| compound | symmetry | system | expt. | theory | result |
|---|---|---|---|---|---|
| Ge4 Ir2 La1 Sr1 | Amm2 | - | - | DFT (r2SCAN) | energy above hull 11 meV/atom; cohesive energy 5.21 eV/atom; states at Fermi level 0.45 per eV per atom; unenhanced Sommerfeld coefficient 8.56 mJ/(mol K²); density 8.88 g/cm³; formation energy with spin-orbit coupling -0.765 eV/atom |
| Al4 Ge2 Ni1 Sc2 | I4/mmm | - | - | PBEsol+DMFT | electronic heat capacity coefficient γ 7.398 mJ/(mol K²) |
| Fe2 Mg4 Ni1 Rh1 Sb4 | I222 | - | - | PBEsol+DMFT | electronic heat capacity coefficient γ 61.13 mJ/(mol K²) |
| Hf5 Mg1 Ru6 | Immm | - | - | DFT (r2SCAN) | energy above hull 0.0 meV/atom; cohesive energy 6.69 eV/atom; states at Fermi level 0.34 per eV per atom; unenhanced Sommerfeld coefficient 9.6 mJ/(mol K²); density 12.79 g/cm³; formation energy with spin-orbit coupling -0.756 eV/atom |
| Au1 Hf1 Pt1 | P4/nmm | - | - | DFT (r2SCAN) | energy above hull 0.0 meV/atom; cohesive energy 6.13 eV/atom; states at Fermi level 0.29 per eV per atom; unenhanced Sommerfeld coefficient 2.04 mJ/(mol K²); density 17.77 g/cm³; formation energy with spin-orbit coupling -0.979 eV/atom |
| Ba2NiLi | R3m | - | - | PBEsol+DMFT | electronic heat capacity coefficient γ 17.956 mJ/(mol K²) |
| Ir1 Ni5 Zr2 | Pbam | - | - | DFT (r2SCAN) | energy above hull 13 meV/atom; cohesive energy 5.71 eV/atom; states at Fermi level 0.50 per eV per atom; unenhanced Sommerfeld coefficient 9.52 mJ/(mol K²); density 10.4 g/cm³; formation energy with spin-orbit coupling -0.485 eV/atom |
| CaYNiS3 | Cmcm | - | - | DFT (r2SCAN) | energy above hull 83 meV/atom; cohesive energy 5.12 eV/atom; states at Fermi level 0.33 per eV per atom; unenhanced Sommerfeld coefficient 4.68 mJ/(mol K²); density 3.85 g/cm³ |
| Fe1 Ir5 V4 | P4/mmm | - | - | DFT (r2SCAN) | energy above hull 58 meV/atom; cohesive energy 6.38 eV/atom; states at Fermi level 0.76 per eV per atom; unenhanced Sommerfeld coefficient 17.9 mJ/(mol K²); density 14.82 g/cm³; formation energy with spin-orbit coupling -0.480 eV/atom |
| Ag7 Au2 | P-31m | - | - | DFT (r2SCAN) | energy above hull 14 meV/atom; cohesive energy 3.03 eV/atom; states at Fermi level 0.26 per eV per atom; unenhanced Sommerfeld coefficient 5.49 mJ/(mol K²); density 12.24 g/cm³; formation energy with spin-orbit coupling -0.038 eV/atom |
| Ba8InGe2 | C2/m | - | - | DFT (r2SCAN) | energy above hull 58 meV/atom; cohesive energy 2.82 eV/atom; states at Fermi level 0.32 per eV per atom; unenhanced Sommerfeld coefficient 8.4 mJ/(mol K²); density 4.62 g/cm³ |
| As4 Mg1 Rh3 Sr2 | P-4m2 | - | - | DFT (r2SCAN) | energy above hull 112 meV/atom; cohesive energy 4.16 eV/atom; states at Fermi level 0.47 per eV per atom; unenhanced Sommerfeld coefficient 11.1 mJ/(mol K²); density 6.83 g/cm³ |
| Ca3 Mg2 | P4/mbm | - | - | DFT (r2SCAN) | energy above hull 51 meV/atom; cohesive energy 1.96 eV/atom; states at Fermi level 0.93 per eV per atom; unenhanced Sommerfeld coefficient 11.00 mJ/(mol K²); density 1.60 g/cm³ |
| LaRhSb | I41md | - | LaRhSb (Pnma): Sommerfeld coefficient 7.71 mJ/(mol K²) | r²SCAN+rVV10 | energy above hull 19 meV/atom; cohesive energy 5.37 eV/atom; states at Fermi level 0.50 per eV per atom; unenhanced Sommerfeld coefficient 3.51 mJ/(mol K²); density 8.10 g/cm³; formation energy with spin-orbit coupling -1.085 eV/atom |
| Ni1 Rh5 Zr2 | Pbam | - | - | DFT (r2SCAN) | energy above hull 6 meV/atom; cohesive energy 6.09 eV/atom; states at Fermi level 0.80 per eV per atom; unenhanced Sommerfeld coefficient 15.04 mJ/(mol K²); density 10.58 g/cm³ |
| Li4 O6 Ru1 Tc1 | C2 | - | - | DFT (r2SCAN) | vibrational entropy (50 K) 6 J/(mol K); vibrational entropy (100 K) 31 J/(mol K); vibrational entropy (200 K) 112 J/(mol K); vibrational entropy (298 K) 192 J/(mol K); vibrational entropy (600 K) 370 J/(mol K); vibrational entropy (1000 K) 516 J/(mol K) |
| O2 Sb1 Tl1 | C2/c | - | - | r²SCAN+rVV10 | vibrational entropy (50 K) 26.8 J/(mol K); vibrational entropy (100 K) 55.6 J/(mol K); vibrational entropy (200 K) 98.8 J/(mol K); vibrational entropy (298 K) 130.8 J/(mol K); vibrational entropy (600 K) 194.4 J/(mol K); vibrational entropy (1000 K) 244.0 J/(mol K) |
| Co8 Ni2 Pt1 | C2/m | - | - | PBEsol+DMFT | electronic heat capacity coefficient γ 219.4 mJ/(mol K²) |
| C4H12Br4CuN2 | C2/c | at 6 GPa | - | PBEsol+DMFT | electronic heat capacity coefficient γ 27.19 mJ/(mol K²) |
| Ag1 O4 Pt1 Rh1 | Imma | - | - | DFT (r2SCAN) | vibrational entropy (50 K) 14.0 J/(mol K); vibrational entropy (100 K) 41.3 J/(mol K); vibrational entropy (200 K) 93.8 J/(mol K); vibrational entropy (298 K) 140.0 J/(mol K); vibrational entropy (600 K) 244.3 J/(mol K); vibrational entropy (1000 K) 329.0 J/(mol K) |
| Mg1 Pd1 Rh1 Sn1 | F-43m | - | - | DFT (r2SCAN) | energy above hull 45 meV/atom; cohesive energy 4.25 eV/atom; states at Fermi level 0.55 per eV per atom; unenhanced Sommerfeld coefficient 5.16 mJ/(mol K²); density 9.08 g/cm³; formation energy with spin-orbit coupling -0.617 eV/atom |
| titanium monofluoride (TiF) | R-3m | at 6 GPa | - | PBEsol+DMFT | electronic heat capacity coefficient γ 1.668 mJ/(mol K²) |
| BaSrMnS3 | Pnma | - | - | r²SCAN+rVV10 | isochoric heat capacity (50 K) 44.4 J/(mol K); isochoric heat capacity (100 K) 94.2 J/(mol K); isochoric heat capacity (200 K) 130.2 J/(mol K); isochoric heat capacity (298 K) 139.8 J/(mol K); isochoric heat capacity (600 K) 147.0 J/(mol K); isochoric heat capacity (1000 K) 148.8 J/(mol K) |
| Sc5CSe4 | I4/mmm | - | - | DFT (r2SCAN) | energy above hull 88 meV/atom; cohesive energy 5.38 eV/atom; states at Fermi level 0.39 per eV per atom; unenhanced Sommerfeld coefficient 9.1 mJ/(mol K²); density 4.80 g/cm³ |
| Au4 Ca1 Mg1 Sn2 | R-3m | - | - | DFT (r2SCAN) | energy above hull 57 meV/atom; cohesive energy 3.46 eV/atom; states at Fermi level 0.30 per eV per atom; unenhanced Sommerfeld coefficient 5.68 mJ/(mol K²); density 10.75 g/cm³; formation energy with spin-orbit coupling -0.458 eV/atom |
| Ti3Fe | Immm | - | - | DFT (r2SCAN) | energy above hull 37 meV/atom; cohesive energy 4.76 eV/atom; states at Fermi level 0.87 per eV per atom; unenhanced Sommerfeld coefficient 8.24 mJ/(mol K²); density 5.48 g/cm³ |
| CaPd4Zn2Ga | R-3m | - | - | DFT (r2SCAN) | energy above hull 109 meV/atom; cohesive energy 3.63 eV/atom; states at Fermi level 0.44 per eV per atom; unenhanced Sommerfeld coefficient 8.24 mJ/(mol K²); density 8.33 g/cm³ |
| calcium ruthenium trioxide (CaRuO3) | P6322 | - | CaRuO3 (Pnma): Sommerfeld coefficient 84 mJ/(mol K²) (fit between 3 and 10 K) | DFT (r2SCAN) | energy above hull 66 meV/atom; cohesive energy 5.39 eV/atom; states at Fermi level 0.28 per eV per atom; unenhanced Sommerfeld coefficient 3.25 mJ/(mol K²); density 4.71 g/cm³ |
| Co2HfSi2 | I4/mmm | at 2 GPa | - | DFT (PBEsol) | lowest optical phonon at the zone centre (negative if imaginary) 146.2 cm⁻¹; mean linear thermal expansion coefficient at 300 K 7.220 10⁻⁶/K; mean Grüneisen parameter at 300 K 1.685; heat capacity at constant pressure at 300 K 108.25 J/(mol K); entropy at 298.15 K 120.25 J/(mol K) |
| T′-La2CuO4 | I4/mmm | - | - | DFT (r2SCAN) | vibrational entropy (50 K) 10.5 J/(mol K); vibrational entropy (100 K) 42.7 J/(mol K); vibrational entropy (200 K) 112.7 J/(mol K); vibrational entropy (298 K) 168.0 J/(mol K); vibrational entropy (600 K) 280.0 J/(mol K); vibrational entropy (1000 K) 366.8 J/(mol K) |
| SrNbO3 | Pnma | (001) surface, 5.7 Å film | - | PBEsol+DMFT | electronic heat capacity coefficient γ 7.335 mJ/(mol K²) |
| Ag1 Al6 Ga2 | C2/c | - | - | DFT (r2SCAN) | energy above hull 140 meV/atom; cohesive energy 3.21 eV/atom; states at Fermi level 0.36 per eV per atom; unenhanced Sommerfeld coefficient 7.74 mJ/(mol K²); density 4.28 g/cm³ |